First-principles data

Cu1 Pd2 Pt3 [#15] by r²SCAN → Drude plasma energy ħΩ_p 4.24 eV, square root of the mean-square Fermi velocity 2.87 ×10⁵ m/s, interconnect figure of merit ρλ 8.95 ×10⁻¹⁶ Ω m², lowest free-carrier plasma energy 3.60 eV, ħω_p (max) 4.63 eV, product of resistivity and electron mean free path along the most favourable axis 7.78 ×10⁻¹⁶ Ω m²